Computed values

Formula & Functional & Interfacial work of separation [J/m^2] & Shortest interatomic distance across the interface [angstrom] & Interface dipole potential [eV] \\
\hline
film of cubic antiperovskite K3OI (100) on hexagonal ZnO (10-10) & r2SCAN+rVV10 & 1.60 & 1.91 & -2.50 \\